DFT results

Compound & Space group & Theory & Result \\
\hline
calcium magnesium tantalum oxide Ca2MgTaO6 & P2_1/c & r²SCAN & EFG V_zz (Ca) -1.69 ×10²¹ V/m²; EFG asymmetry parameter η at the Ca site 0.33; magnitude of e²qQ/h at the Ca site 1.67 MHz; highest Ca NQR frequency 0.353 MHz; EFG V_zz (Mg) -0.33 ×10²¹ V/m²; EFG asymmetry parameter η at the Mg site 0.87 \\
C38H18O12S2 & P-1 & r²SCAN+rVV10 & EFG V_zz (S) -0.43 ×10²¹ V/m²; EFG asymmetry parameter η at the S site 0.06; magnitude of e²qQ/h at the S site 0.725 MHz; highest S NQR frequency 0.363 MHz \\
sodium silver aluminum phosphide Na2AgAlP2 & Ibam & r²SCAN & EFG V_zz (Al) 0.71 ×10²¹ V/m²; EFG asymmetry parameter η at the Al site 0.73; magnitude of e²qQ/h at the Al site 2.51 MHz; highest Al NQR frequency 0.694 MHz; EFG V_zz (P) -1.33 ×10²¹ V/m²; EFG asymmetry parameter η at the P site 0.47 \\
potassium thallium strontium bromide KTlSr2Br6 & R3 & r²SCAN+rVV10 & EFG V_zz (K) 0.75 ×10²¹ V/m²; EFG asymmetry parameter η at the K site 0.00; magnitude of e²qQ/h at the K site 1.09 MHz; highest K NQR frequency 0.545 MHz; EFG V_zz (Tl) 4.15 ×10²¹ V/m²; EFG asymmetry parameter η at the Tl site 0.00 \\
ytterbium ruthenium phosphide YbRu2P2 & I4/mmm & r²SCAN & EFG V_zz (Ru) 1.36 ×10²¹ V/m²; EFG asymmetry parameter η at the Ru site 0.00; magnitude of e²qQ/h at the Ru site 15.1 MHz; highest Ru NQR frequency 4.53 MHz; EFG V_zz (P) 3.95 ×10²¹ V/m²; EFG asymmetry parameter η at the P site 0.00 \\
Ti-Ru-Rh compound Ti2RuRh9 & P4/mmm & r²SCAN & EFG V_zz (Ti) -0.09 ×10²¹ V/m²; EFG asymmetry parameter η at the Ti site 0.00; magnitude of e²qQ/h at the Ti site 0.512 MHz; highest Ti NQR frequency 0.110 MHz; EFG V_zz (Ru) -0.29 ×10²¹ V/m²; EFG asymmetry parameter η at the Ru site 0.00 \\
ZrTi5N4 & C2/m & r²SCAN & EFG V_zz (Zr) -5.28 ×10²¹ V/m²; EFG asymmetry parameter η at the Zr site 0.41; magnitude of e²qQ/h at the Zr site 22.5 MHz; highest Zr NQR frequency 6.54 MHz \\
strontium bismuth oxide SrBiO3 & R-3 & r²SCAN & EFG V_zz (O) 9.62 ×10²¹ V/m²; EFG asymmetry parameter η at the O site 0.27; magnitude of e²qQ/h at the O site 5.96 MHz; highest O NQR frequency 1.76 MHz \\
calcium bismuth plutonium oxide CaBiPuO6 & P-31c & r²SCAN+U & EFG V_zz (Ca) 1.72 ×10²¹ V/m²; EFG asymmetry parameter η at the Ca site 0.00; magnitude of e²qQ/h at the Ca site 1.70 MHz; highest Ca NQR frequency 0.364 MHz; EFG V_zz (Bi) 5.69 ×10²¹ V/m²; EFG asymmetry parameter η at the Bi site 0.00 \\
niobium aluminum antimonide Nb2AlSb3 & P-4m2 & r²SCAN & EFG V_zz (Nb) -7.14 ×10²¹ V/m²; EFG asymmetry parameter η at the Nb site 0.97; magnitude of e²qQ/h at the Nb site 55.3 MHz; highest Nb NQR frequency 8.46 MHz; EFG V_zz (Al) -3.25 ×10²¹ V/m²; EFG asymmetry parameter η at the Al site 0.00 \\
zirconium chromium silicide Zr2Cr3Si & Cmcm & r²SCAN & EFG V_zz (Zr) -2.75 ×10²¹ V/m²; EFG asymmetry parameter η at the Zr site 0.49; magnitude of e²qQ/h at the Zr site 11.7 MHz; highest Zr NQR frequency 3.36 MHz; EFG V_zz (Si) 2.26 ×10²¹ V/m²; EFG asymmetry parameter η at the Si site 0.74 \\
C11H15N5O3S & P21 & r²SCAN+rVV10 & EFG V_zz (S) -21.2 ×10²¹ V/m²; EFG asymmetry parameter η at the S site 0.88; magnitude of e²qQ/h at the S site 35.6 MHz; highest S NQR frequency 19.9 MHz \\